Computed values

| compound | symmetry | case | method | remark | result |
|---|---|---|---|---|---|
| Cr2MnGaN | Pmm2 | - | r²SCAN | - | bulk modulus B_0 111 GPa |
| ScRu4ZnGa2 | P4/mmm | - | r²SCAN | - | resistivity–mean free path product along the worst axis 10.8 ×10⁻¹⁶ Ω m²; transport spin polarization P_t 6 % |
| CrB-type ScSi | Cmcm | -3% uniaxial strain along [010] | TPSS | - | DOS within ~0.2 eV of E_F 0.519 states/eV per atom; Fermi velocity averaged over the Fermi surface 4.333 10⁵ m/s |
| Am4Pd3Cu | Pmm2 | - | r²SCAN | - | E_form -0.53 eV per atom |
| Zr6Ga2Al | P-62m | - | r²SCAN | - | calculated band gap 0.00 eV |
| CsCl-type NdCd | - | - | r²SCAN | - | bulk modulus B_0 52 GPa |
| CoPd3 | Pm-3m | - | PBEsol | - | lowest optical-branch frequency at the BZ center (negative for an imaginary mode) 145.2 cm-1 |
| Na2TlIrF8 | Cmmm | - | r2SCAN shifted to the HSE06 gap | - | refractive index in the long-wavelength limit 1.76; optical dielectric constant 3.11; refractive index n (λ = 589 nm) 2.07; double refraction at long wavelengths 0.512; 589 nm birefringence 1.162; photon energy hν at the 1 per micron onset of direct absorption 1.72 eV |
| FrAu3S2 | P-3m1 | - | r²SCAN | - | m_e* 0.36 mₑ |
| LaAuTe | P4/nmm | - | r2SCAN+rVV10 | metallic, and in good metals electrons carry most of the heat | K/G 6.50; longitudinal speed of sound 2.94 km s⁻¹; transverse acoustic velocity 1.05 km s⁻¹; mean sound velocity v_m 1.20 km s⁻¹; Debye temperature 116 K; κ_min 0.30 W/mK |
| Na2SnBrI3 | I4mm | - | r²SCAN | - | calculated direct gap E_g,dir 1.112 eV |
| CaAg2GeSe4 | Pmn21 | - | r2SCAN+rVV10 | - | average Bader volume per Ag atom 24.0 Å³; average Bader volume per Ca atom 16.2 Å³; average Bader volume per Ge atom 15.6 Å³; average Bader volume per Se atom 33.8 Å³ |
| P6/mmm TiB2(10-11) on P-3m1 MgAl2C2(0001) | - | - | r2SCAN+rVV10 | this method failed a lab check: work of separation | interfacial work of separation 2.28 J/m^2 |
| Ca4Al2Si2O11 | C2 | 300 K | r²SCAN | - | size of cubic forces relative to harmonic forces in per cent for classical thermal motion 13; Γ_4ph as a percentage of Γ_total for heat-carrying phonons 13; coherence contribution to lattice thermal conductivity in percent 26 |
| La5Ni2Al3 | Cmcm | - | r²SCAN | - | real part of the dielectric function at 633 nm -2.0; imaginary part of the dielectric function at 633 nm 22 |
| MgHg3SeSTe2 | Pm | - | PBEsol | - | bulk modulus B_0 45 GPa |